formula	symmetry	case	functional	remark	result
CaIn2O4	Pnma	-	r2SCAN meta-GGA	-	bulk modulus 150 GPa
monolayer WSe2 supported on Au (111)	-	-	r²SCAN+rVV10 with HSE06 band edges	this method failed a lab check: a barrier's change between two contacts, against spectra	electron barrier 0.925 eV; hole barrier 0.824 eV
Tl2CoNp3O12	P-1	-	r²SCAN+U	-	net magnetic moment 0.33 μB/atom
NaRb2As	#194	(11-20) slab, 10.8-Å-thick slab	r2SCAN meta-GGA	-	computed smallest direct gap 0.422 eV
ZnGa2TeSe3	P1	-	r²SCAN+rVV10 and r²SCAN	signs depend on the cell's orientation	piezoelectric strain coefficient (d11) 0.9 pC/N; piezoelectric strain coefficient (d12) -0.2 pC/N; piezoelectric strain coefficient (d13) -0.4 pC/N; piezoelectric strain coefficient (d14) -1.6 pC/N; piezoelectric strain coefficient (d15) -1.5 pC/N; piezoelectric strain coefficient (d16) 0.4 pC/N
SrNi6In6	Immm	-	r2SCAN meta-GGA	-	interband ε2 (3 eV) 13; interband ε2 (5 eV) 7.9
Ni9Mg10O21	#165	-	r²SCAN+U	-	formation energy -2.05 eV/atom
HgPbNa2Cl6	#146	+0.75% strain applied along the [1-100] axis	r2SCAN meta-GGA	-	lowest optical phonon at the zone centre (negative if imaginary) 51.27 cm⁻¹; mean electronic relative permittivity 3.510; long-wavelength refractive index (mean over directions) 1.874
SnInCoLa2	#123	-	r2SCAN meta-GGA	-	quadrupole coupling size (Co) 159 MHz; highest NQR line (Co) 34.2 MHz; field gradient Vzz (In) -38.4 ×10²¹ V/m²; field gradient's asymmetry (In) 0.00; quadrupole coupling size (In) 717 MHz; highest NQR line (In) 120 MHz
titanium ditelluride	#166	-	r²SCAN+rVV10	-	exfoliation energy 19.8 meV/Å²; exfoliation energy 81 meV/atom; exfoliation energy from a better stacking 22.5 meV/Å²; layer states at Fermi level 0.44 per eV per atom; layer work function 4.96 eV
Zr3Ga3Al	C2/m	-	r2SCAN meta-GGA	-	shear modulus 77.3 GPa; Young's modulus 191 GPa; Poisson ratio 0.24; density 6.51 g/cm³; hydrostatic bulk modulus 120 GPa; universal anisotropy index 0.46
Ti2Si3	#194	-	r2SCAN meta-GGA	-	volume 16.6 Å³/atom
In4Al2Sr3	#12	-	DFT (PBEsol)	without LO-TO splitting	highest zone-center phonon frequency 262 cm-1
Li2Au4AlSn	R-3m	-	r2SCAN meta-GGA	-	states at Fermi level with spin-orbit coupling 0.27 per eV per atom
SrMgPt4	F-43m	-	r2SCAN meta-GGA	-	colour CIELAB (L*) 80; colour CIELAB (a*) 1; colour CIELAB (b*) 1; colour CIELAB (C*) 2
PdSi4P4	#1	evaluated at temperature T = 600 K	r2SCAN meta-GGA	-	median free path (heat carriers) 62 nm; median speed (heat carriers) 3.8 km/s; median lifetime (heat carriers) 14 ps